Simulation summary

At the r2SCAN level, V3CS2 (space group P6_3/mmc) shows an atomic volume of 12.3 Å3/atom.
According to r2SCAN, Zr2Ta3Si4 (space group P2_1/c) has a D_calc of 9.36 g/cm^3, an E_compound − E_competing phases of -68 meV per atom, a cohesive energy of 6.86 eV per atom and an electronic density of states at the Fermi level N(E_F) of 0.30 per eV per atom.
According to r2SCAN, Fe2Ir (space group C2/m) has an incompressibility of 225 GPa.
At the r2SCAN level, amorphous W59Mo33Ta8 (remark: a learned potential made the glass) shows a material density of 15.526 g/cm^3, an average coordination number Z of 12.82, a bond length (mean) of 2.900 Å and a ΔE_form of 0.370 eV per atom.